DFT results

Ba2Ag2Sn intermetallic (C2/c) / r²SCAN / Ba 5d partial density of states at the Fermi level per eV per Ba atom 0.14 / Ag 4d partial density of states at the Fermi level per eV per Ag atom 0.008 / Sn 5s partial density of states at the Fermi level per eV per Sn atom 0.010 / Sn 5p partial density of states at the Fermi level per eV per Sn atom 0.073
Cu3MgFe4O12 (Im-3) / r²SCAN+U / μ_0M_s 0.54 T / degree of spin polarisation at the Fermi energy 100 %